DFT results

Formula	Space group	Method	E_hull [meV atom⁻¹]	E_coh per atom [eV/atom]	Volumetric mass density [g/cm^3]
Ba3 H8 Mg1	P63mc, No. 186	DFT-r2SCAN	55	2.74	4.08
K4CuV5O15Cl	P4	DFT-r2SCAN	0.0	5.25	2.91